Bi2AuSb2 (space group C2/m, monoclinic) | r2SCAN+rVV10 | first-neighbor distance r(Au–Sb) 2.80 angstrom | first-neighbor distance r(Au–Bi) 2.94 angstrom